Computed values

- RbAu(SO4)2 (P-1): r²SCAN volume of the conventional unit cell (Z = 1) 178.0 Å³, volume per atom 14.83 Å³
- L12 Co₃Pt: r²SCAN unit cell volume (4 atoms) 48.84 Å³
- BiCdO₂Cl (No. 11): r2SCANh cell volume 188.9 Å³, number of formula units Z 2
- Rh₂Co₄Pt (No. 160): PET-OMat-S (machine-learned potential) cell volume V (hexagonal axes) 268.3 Å³, number of formula units Z 3
- strontium pyroantimonate weberite: GGA-PBEsol unit cell volume (Z = 4) 599.6 Å³
- Nb₃GeC (No. 63): PET-OMat-S (machine-learned potential) cell volume (20 atoms) 300.5 Å³
- 39R-silicon carbide: Vashishta (force field) unit cell volume (hexagonal axes, Z = 39) 804.6 Å³
- WBS3 (R3m): HSE06+D3 unit cell volume (hexagonal axes, Z = 6) 458.7 Å³
- Ba₃SrTi₄O₁₂ (No. 107): r²SCAN conventional cell volume 508.4 Å³, number of formula units Z 2, volume per atom 12.71 Å³
- Zn3S2Se (C222): GGA-PBE unit cell volume 230.0 Å³, number of formula units Z 2, volume per atom 19.17 Å³
- SrSn₃Ti₄O₁₂ (No. 38): r²SCAN cell volume V 533.4 Å³, number of formula units Z 2, volume per atom 13.34 Å³
- Zn₂PbMnO₆ (No. 146): GGA-PBEsol conventional cell volume (hexagonal axes) 326.0 Å³, number of atoms in the cell 30
- Hf3ZrSn4S16 (P2/m): PET-MAD-S 1.6+D3(BJ) (machine-learned potential) cell volume 552.0 Å³, number of atoms in the cell 24
- beryllium selenide (BeSe) (No. 129): r2SCAN+D3(BJ) unit cell volume (4 atoms) 73.70 Å³
- Pd₆BiSb₃Se₄ (No. 8): GGA-PBE unit cell volume (28 atoms) 608.0 Å³, volume per atom 21.72 Å³
- AlBAs2 (P-4m2): r²SCAN cell volume V 72.54 Å³, number of formula units Z 1
- Au₃Zn₄ (No. 71): r²SCAN unit cell volume 217.0 Å³, number of atoms in the cell 14
- Pt2Co3Ni3 (C2/m): EAM (force field) unit cell volume 187.0 Å³, number of atoms in the cell 16, volume per atom 11.69 Å³
- Sn4As3 (R-3m): B3LYP cell volume V (hexagonal axes, Z = 3) 588.0 Å³
- ordered Hg₀.₇₅Mg₀.₂₅Te (No. 160): r²SCAN volume of the conventional unit cell (hexagonal axes, 24 atoms) 842.5 Å³
- TiAlRu₂ (No. 123): r²SCAN volume of the conventional unit cell (Z = 1) 55.52 Å³
- Nb₂Ru₅Ir (No. 38): GGA-PBEsol unit-cell volume 229.6 Å³, number of atoms in the cell 16, volume per atom 14.35 Å³
- TiNiAl₅ (No. 123): EAM (force field) (remark: doubtful: it relaxed to a cell whose proportions differ from the given one's by over 8%) cell volume V (7 atoms) 121.3 Å³
- In₃GaTe₂Se₂ (No. 8): HSE06+D3 volume of the conventional unit cell 509.4 Å³, number of formula units Z 2
- IrNi₆Ag (No. 123): HSE (remark: doubtful) unit cell volume 98.41 Å³, number of atoms in the cell 8
- copper(II) molybdate (CuMoO₄) (No. 63): r²SCAN volume of the unit cell 306.4 Å³, number of atoms in the cell 24
- PtNiCu2 (P4/mmm): r²SCAN conventional cell volume 48.96 Å³, number of formula units Z 1
- Na₃As₂PH₁₈ (No. 164): PET-OMat-S (machine-learned potential) unit-cell volume (24 atoms) 228.1 Å³
- PdFe2Co (P-6m2): GGA-PBE volume of the unit cell (Z = 1) 50.75 Å³
- K3LuBi2O8 (P-3m1): GGA-PBEsol unit cell volume 247.8 Å³, number of formula units Z 1
- Ti6Ru4CuRh (I4/mmm): r²SCAN volume of the conventional unit cell (Z = 2) 348.0 Å³
- BaCoP (No. 129): r2SCAN+rVV10 cell volume V (6 atoms) 146.6 Å³